Task: estimate the r2SCAN meta-GGA result for hexagonal Hf4GeN3 [P6_3/mmc].
Answer: unit cell volume 213.6 Å³, number of formula units Z 2 and volume per atom 13.35 Å³

Q: What does MS-PBEl give for triclinic MgGa2O3Se [P1]?
A: The unit cell volume (7 atoms) is 110.5 Å³ and the volume per atom is 15.79 Å³.

Task: estimate the r2SCAN meta-GGA result for monoclinic TaNbV2O10 [Pm].
Answer: unit cell volume 172.9 Å³ and number of formula units Z 1

Q: What does r2SCAN meta-GGA give for Mn2CoPt4 [P2/m]?
A: The unit cell volume is 404.6 Å³ and the number of formula units Z is 4.

Q: What does GGA-PBEsol give for Mg4ZrSnO8 [P2/m]?
A: The unit cell volume (14 atoms) is 158.0 Å³.

Task: estimate the GGA-PBE result for cubic Y4P3S [Pm-3m].
Answer: unit cell volume (8 atoms) 178.5 Å³

Q: What does rSCAN give for triclinic Mg2As2O7 [P-1]?
A: The unit cell volume (Z = 2) is 259.0 Å³.

Q: What does GGA-PBEsol give for cubic Li2MgSn [F-43m]?
A: The unit cell volume is 306.0 Å³, the number of atoms in the cell is 16 and the volume per atom is 19.12 Å³.

Task: estimate the MACE-MPA-0 (machine-learned potential) result for tetragonal LiNaSO4 [I-4].
Answer: unit cell volume (14 atoms) 198.3 Å³ and volume per atom 14.16 Å³

Q: What does r2SCAN meta-GGA give for tetragonal ordered In0.5Ga0.5P [P4/mmm]?
A: The unit cell volume (4 atoms) is 75.71 Å³.

Task: estimate the SevenNet-0 (machine-learned potential) result for delafossite CuInO2.
Answer: unit cell volume (hexagonal axes) 170.5 Å³ and number of atoms in the cell 12

Task: estimate the MACE-MPA-0+D3(BJ) (machine-learned potential) result for tetragonal K2CuAuCl2Br4 [I4/mmm].
Answer: unit cell volume (20 atoms) 580.8 Å³ and volume per atom 29.04 Å³